crystal	space group	method	VB-edge spin splitting Δ$_v$ from r2SCAN [meV]	linear spin-splitting coefficient at the valence band maximum (r2SCAN) [eV Å]	Rashba contribution to the spin texture at the valence band edge (r2SCAN) [%]	r2SCAN spin splitting at the conduction band minimum [meV]	r2SCAN k-linear spin-splitting coefficient at the CBM [eV Å]
Sr$_{16}$LaY$_7$Ta$_8$O$_{48}$	I4/m	r²SCAN with spin-orbit coupling	0.000	0.00	0.00	0.000	0.00